Calculated properties

compound & space group & theory & result \\
\hline
MgGeZn$_{3}$O$_{5}$ & Imm2 & SOGGA & cell volume (20 atoms) 251.2 Å³ \\
GeSi2N4 & Cc & DFT-PBE & unit cell volume (Z = 4) 289.6 Å³ \\
Fr$_{2}$ScAgCl$_{6}$ & Fm$\bar{3}$m & DFT-PBEsol & unit cell volume 1115 Å³; number of atoms in the cell 40; volume per atom 27.87 Å³ \\
Cs$_{3}$Bi$_{2}$I$_{6}$Cl$_{3}$ & P$\bar{3}$m1 & LAK & unit cell volume (Z = 1) 620.9 Å³ \\